First-principles data

At the r2SCAN, quasi-harmonic to first order, at constant pressure, with the electrons' part, if any level, andalusite (Al₂SiO₅) shows a r2SCAN-calculated heat capacity Cp at 300 K of 124.0 J/(mol K). When Al2SiO5 (Pnnm) is measured, the heat capacity is 122.8 J/(mol K) (andalusite, 298.15 K).
At the r2SCAN, quasi-harmonic to first order, at constant pressure, with the electrons' part, if any level, hexagonal C40 TiSi₂ shows a r2SCAN-calculated heat capacity Cp at 300 K of 66.3 J/(mol K). As measured, TiSi2 (Fddd) has a heat capacity of 65.49 J/(mol K) (298 K).